Simulation summary

1. Y2AgC (P2_1/m): r²SCAN E_hull 57 meV per atom, E_coh 5.01 eV/atom, density of states at the Fermi energy 0.50 per eV per atom, bare linear specific-heat coefficient γ_b 4.72 mJ/(mol K²), mass per unit volume 5.83 g cm⁻³
2. TiTaCrMn (F-43m): r²SCAN E_hull 60 meV per atom, E_coh 4.85 eV/atom, density of states at the Fermi energy 0.90 per eV per atom, bare linear specific-heat coefficient γ_b 8.48 mJ/(mol K²), mass per unit volume 9.79 g cm⁻³, formation energy per atom including spin-orbit coupling -0.013 eV/atom
3. La6Ni2Ru (P21/c): r²SCAN E_hull 51 meV per atom, E_coh 4.56 eV/atom, density of states at the Fermi energy 0.96 per eV per atom, bare linear specific-heat coefficient γ_b 20.43 mJ/(mol K²), mass per unit volume 6.54 g cm⁻³
4. Y2MgAu3 (P-3m1): r²SCAN E_hull 25 meV per atom, E_coh 4.21 eV/atom, density of states at the Fermi energy 0.49 per eV per atom, bare linear specific-heat coefficient γ_b 6.90 mJ/(mol K²), mass per unit volume 10.23 g cm⁻³, formation energy per atom including spin-orbit coupling -0.860 eV/atom